DFT results

crystal; space group; method; result
Ir2MnW; I4/mmm, #139; r2SCAN; "L* 81; a* -1; b* -1; chroma (C*ab) 1"
C11H15CuN3O5; P-1, #2; r²SCAN+rVV10; local magnetic moment on Cu 0.66 μB
CaNaK2Cl5; Cmc21, #36; r²SCAN+rVV10; "zz component of the Na electric-field-gradient tensor in its principal axis system -1.08 ×10²¹ V/m²; asymmetry parameter of the electric field gradient at Na 0.88; modulus of the sodium nuclear quadrupole coupling e²Qq/h 2.73 MHz; Na NQR frequency ν_NQR (highest line) 1.53 MHz; zz component of the Ca electric-field-gradient tensor in its principal axis system 1.55 ×10²¹ V/m²; asymmetry parameter of the electric field gradient at Ca 0.74"
TlPbMn2Cl8; P-3; r²SCAN+U+rVV10; "theoretical direct gap Eg^dir 0.34 eV; theoretical Eg^SOC 0.22 eV"